Calculated properties

DFT (r2SCAN) gives the (111) surface of Sr2AuSb (Fm-3m) a specific surface energy of 0.51 J m-2.
DFT (r2SCAN) gives Pb$_5$SSe$_3$Te(100) surface (I4mm) (8.7 Å thick) a specific surface energy of 0.24 J m-2.
DFT (r2SCAN) gives Fe$_3$Rh$_2$Ir$_3$(104) surface (P4/mmm) a specific surface energy of 2.29 J m-2.
DFT (r2SCAN) predicts that the (010) surface of Y2ScIrGa3Ge2 (Amm2) (ending in Y over Ge) has a specific surface energy of 1.12 J m-2.